Simulation summary

Task: estimate the r²SCAN+rVV10 result for FrNpS2 [P63/mmc].
Answer: minimum Np–S interatomic distance 2.84 Å and minimum Fr–S interatomic distance 3.56 Å

Task: estimate the r²SCAN+rVV10 result for Ag2SiTeS4 [P1].
Answer: minimum Si–S interatomic distance 2.11 Å, minimum Ag–S interatomic distance 2.43 Å and minimum Te–S interatomic distance 2.51 Å

Q: What does r²SCAN+rVV10 give for Ag4Bi3GeTe8 [R-3m]?
A: The minimum Ag–Te interatomic distance is 2.96 Å, the minimum Ge–Te interatomic distance is 3.03 Å and the minimum Bi–Te interatomic distance is 3.12 Å.

Q: What does r²SCAN+rVV10 give for Rb2Th2Se5 [Cmce]?
A: The minimum Th–Se interatomic distance is 2.89 Å and the minimum Rb–Se interatomic distance is 3.40 Å.